Simulation summary

- As1 Cu1 Sr1 [P6₃/mmc, no. 194]: r²SCAN, harmonic r2SCAN first phonon gap ω_top/ω_bottom (no gap = 1) 1.04, r2SCAN zero-point vibrational energy 24.7 meV/atom, r2SCAN vibrational entropy at 298 K 113.7 J/(mol K)
- B21 N5 O24 [R32, no. 155]: r²SCAN, harmonic (remark: relaxed again to a c axis 10% shorter than its try's) r2SCAN first phonon gap ω_top/ω_bottom (no gap = 1) 1.05, r2SCAN zero-point vibrational energy 137.5 meV/atom, r2SCAN vibrational entropy at 298 K 615 J/(mol K)
- Zr2Si [I4/mcm]: r²SCAN, harmonic r2SCAN first phonon gap ω_top/ω_bottom (no gap = 1) 1.21, r2SCAN zero-point vibrational energy 39.4 meV/atom, r2SCAN vibrational entropy at 298 K 81.9 J/(mol K)
- YMg2 [Fd-3m]: r²SCAN, harmonic r2SCAN first phonon gap ω_top/ω_bottom (no gap = 1) 1.24, r2SCAN zero-point vibrational energy 30.0 meV/atom, r2SCAN vibrational entropy at 298 K 103.5 J/(mol K)
- Ba2 Pd1 Si1 [P2₁/m, no. 11]: r²SCAN, harmonic r2SCAN first phonon gap ω_top/ω_bottom (no gap = 1) 1.61, r2SCAN zero-point vibrational energy 20.3 meV/atom, r2SCAN vibrational entropy at 298 K 186.4 J/(mol K)
- As1 Bi3 Te6 [R3m, no. 160]: r²SCAN+rVV10, harmonic r2SCAN first phonon gap ω_top/ω_bottom (no gap = 1) 1, r2SCAN zero-point vibrational energy 15.8 meV/atom, r2SCAN vibrational entropy at 298 K 498 J/(mol K)
- α-germanium(II) selenide (GeSe): r²SCAN+rVV10, harmonic r2SCAN first phonon gap ω_top/ω_bottom (no gap = 1) 1.31, r2SCAN zero-point vibrational energy 25.0 meV/atom, r2SCAN vibrational entropy at 298 K 79.8 J/(mol K); vs experiment: standard entropy = 78.2 J/(mol K) (298 K)
- Au1 In2 Na1 [Cmcm, no. 63]: r²SCAN, harmonic r2SCAN first phonon gap ω_top/ω_bottom (no gap = 1) 1.11, r2SCAN zero-point vibrational energy 19.4 meV/atom, r2SCAN vibrational entropy at 298 K 179.2 J/(mol K)
- Ge1 H2 Mg1 O4 [Cm, no. 8]: r²SCAN+rVV10, harmonic r2SCAN first phonon gap ω_top/ω_bottom (no gap = 1) 1.42, r2SCAN zero-point vibrational energy 135.2 meV/atom, r2SCAN vibrational entropy at 298 K 86.4 J/(mol K)
- Zr5As2Te4 [C2/m]: r²SCAN+rVV10, harmonic r2SCAN first phonon gap ω_top/ω_bottom (no gap = 1) 1.14, r2SCAN zero-point vibrational energy 26.9 meV/atom, r2SCAN vibrational entropy at 298 K 408 J/(mol K)
- N3 Sc2 Ti1 [P3̄m1, no. 164], element: Ti: r²SCAN, harmonic r2SCAN first phonon gap ω_top/ω_bottom (no gap = 1) 1, r2SCAN zero-point vibrational energy 73.0 meV/atom, r2SCAN vibrational entropy at 298 K 87.0 J/(mol K), r2SCAN Ti-projected mean phonon frequency ⟨ω⟩ 252 cm^-1, mean force constant of Ti (r2SCAN) 198 N/m, RMS displacement of Ti along one axis at 0 K (r2SCAN) 0.0394 angstrom
- Ga3 Mn1 [P4₂/mnm, no. 136]: r²SCAN, harmonic r2SCAN first phonon gap ω_top/ω_bottom (no gap = 1) 1, r2SCAN zero-point vibrational energy 30.7 meV/atom, r2SCAN vibrational entropy at 298 K 138.8 J/(mol K)
- N4 Sc5 [C2/m, no. 12]: r²SCAN, harmonic r2SCAN first phonon gap ω_top/ω_bottom (no gap = 1) 1, r2SCAN zero-point vibrational energy 67.1 meV/atom, r2SCAN vibrational entropy at 298 K 144.0 J/(mol K)
- Cu1 La1 Ni1 Sn2 [P4/nmm, no. 129]: r²SCAN, harmonic r2SCAN first phonon gap ω_top/ω_bottom (no gap = 1) 1.04, r2SCAN zero-point vibrational energy 24.2 meV/atom, r2SCAN vibrational entropy at 298 K 197.5 J/(mol K)
- Ag2SiS3 [P21/c], element: Ag: r²SCAN, harmonic r2SCAN first phonon gap ω_top/ω_bottom (no gap = 1) 1.06, r2SCAN zero-point vibrational energy 39.2 meV/atom, r2SCAN vibrational entropy at 298 K 213.6 J/(mol K), r2SCAN Ag-projected mean phonon frequency ⟨ω⟩ 65 cm^-1, mean force constant of Ag (r2SCAN) 41 N/m, RMS displacement of Ag along one axis at 0 K (r2SCAN) 0.0574 angstrom
- Hf1 S5 Y2 [C2/m, no. 12]: r²SCAN, harmonic r2SCAN first phonon gap ω_top/ω_bottom (no gap = 1) 1, r2SCAN zero-point vibrational energy 37.3 meV/atom, r2SCAN vibrational entropy at 298 K 241.6 J/(mol K)